Calculations on CsPu2F8 in C2/m with r2SCAN+U yield a mean Bader charge (Cs) of 0.94 e, a mean Bader charge (Pu) of 2.62 e and a mean Bader charge (F) of -0.77 e. Calculations on La6Au5Ge in Immm with DFT (r2SCAN) yield a mean Bader charge (La) of 1.48 e, a mean Bader charge (Au) of -1.44 e and a mean Bader charge (Ge) of -1.63 e. With r2SCAN+rVV10, we obtain for rhombohedral potassium erbium tin sulfide K₃Er₃SnS₈ in R3̄m a mean Bader charge (K) of 0.82 e, a mean Bader charge (Er) of 1.98 e, a mean Bader charge (Sn) of 1.70 e and a mean Bader charge (S) of -1.26 e. With DFT (r2SCAN), we obtain for tetragonal MnAu₆Al intermetallic in I4/mmm a mean Bader charge (Mn) of 1.06 e, a mean Bader charge (Au) of -0.50 e and a mean Bader charge (Al) of 1.94 e.